Task: estimate the r2SCAN with HSE06 band edges result for Ca vacancy in Ca2Ge (Fm-3m) (in the growth that favours it most) (remark: further charges may be stable).
Answer: defect formation enthalpy with the Fermi energy at midgap 2.59 eV